Computed values

| Formula | Symmetry | Case | Functional | Result |
|---|---|---|---|---|
| orthorhombic VPtGa | Cmmm, #65 | - | DFT (r2SCAN) | magnetisation μ_0M 0.021 T; spin polarization at the Fermi level -48 % |
| trigonal CaZn7O8 | P3m1, #156 | - | DFT (r2SCAN) | max. EO coefficient r_ij 3.65 pm/V; maximum n³r 30.8 pm/V; maximum electro-optic figure of merit n³r/ε (ε along the field) 3.30 pm/V |
| trigonal VMnAlC | P-3m1, #164 | - | DFT (r2SCAN) | mass per unit volume 5.20 g/cc |
| monoclinic YTlP2Se6 | P21, #4 | V_Se (q = 0) (site 2 of 6), simulation box of 40 atoms | DFT (r2SCAN) | average outward relaxation of the first-neighbor shell around the defect -0.366 Å; largest host-atom relaxation distance 0.374 Å |